Simulation summary

Compound  Symmetry  System  Method  Remark  Result
orthorhombic Ba2La2O5  Pnma  -  HSE  -  calculated band-gap energy 3.92 eV
orthorhombic InAlN2  Pna21  carbon-for-nitrogen substitution (CN), Wyckoff site 4a, x = 0.1, y = 0.15, z = 0.41  r2SCAN with HSE06 band edges  -  ZPL position for hole capture by a center of charge -1 1.47 eV; relaxation energy E_rel (hole capture, initial charge -1) 0.41 eV; mean phonon energy of the q → q + 1 hole-capture transition with q = -1 56 meV; lower limit on the Huang–Rhys factor for hole capture by a center of charge -1 7.3; classical activation barrier to radiationless hole capture at a centre of charge -1 0.69 eV; Eem (radiative h⁺ capture, initial charge -1) 1.06 eV
SiGe (3.125% Ge)/SiGe (21.875% Ge) heterostructure grown on Si(001)  -  -  HSE06+SOC  -  CBO (Si0.78125Ge0.21875 − Si0.96875Ge0.03125) 0.056 eV; VBO (Si0.96875Ge0.03125 − Si0.78125Ge0.21875) -0.198 eV; calculated energy gap of Si0.96875Ge0.03125 1.097 eV; calculated energy gap of Si0.78125Ge0.21875 0.956 eV
orthorhombic Ga5As4P  Imm2  -  r²SCAN  -  harmonic average of the effective mass of holes over crystal directions 0.175 mₑ
tetragonal PdPt2Au9  P4/mmm  -  r²SCAN  -  heat of formation -0.01 eV/atom
tetragonal Ni5Rh2Cu  I4/mmm  -  r²SCAN  -  density of states at the Fermi level 0.84 per eV per atom
rhombohedral Mo6Co7(10-11) surface  R-3m  terminated by Mo over Co  r²SCAN  -  electron work function 4.38 eV
Na4OBr2  I4/mmm  -  r²SCAN  -  magnetic moment per atom 0.00 μB/atom
CuInTeS  I212121  -  r2SCAN+rVV10  -  G 23.0 GPa; E-modulus 61.4 GPa; ν 0.34; calculated density 5.58 g/cc; K 62.1 GPa; AU 0.90
Hf3CBi  Cmcm  -  r²SCAN  -  bare Drude plasma energy 3.24 eV; minimum unscreened plasma energy over polarizations 2.68 eV; energy of the lowest plasmon mode 18.31 eV; percentage of solar radiation absorbed by an opaque slab 48 %; fraction of daylight transmitted by a 10-nm-thick film 33 %; width of the hyperbolic frequency range 0.00 eV
tetragonal Sc5Mg2RuIr2  P4/mbm  -  r²SCAN  -  average Bader volume per Sc atom 12.5 Å^3; average Bader volume per Mg atom 16.5 Å^3; average Bader volume per Ru atom 34.3 Å^3; average Bader volume per Ir atom 36.0 Å^3
tetragonal V2Co3  I4/mmm  pressurized to 8 GPa  r²SCAN  without LO-TO splitting  highest-frequency Γ mode without LO–TO splitting 315 cm⁻¹
skutterudite EuFe4Sb12  -  -  r²SCAN  -  unsigned on-site spin magnetic moment (Eu, w/ SOC) 6.85 Bohr magnetons; unsigned on-site spin magnetic moment (Fe, w/ SOC) 1.40 Bohr magnetons
cryolite-type sodium hexafluorogallate  -  -  r²SCAN  -  αe 5.26; Eb (electron polaron) 240 meV; polaronic electron mass 2.6 mₑ; Fröhlich α (holes) 29.1; effective longitudinal optical phonon frequency 42 meV
KAuCl2  P63/mmc  -  r²SCAN  -  heat of formation -1.24 eV/atom
tetragonal Cu2CoCl4  I-42m  -  r2SCAN+U  -  effective mass of electrons 15.00 mₑ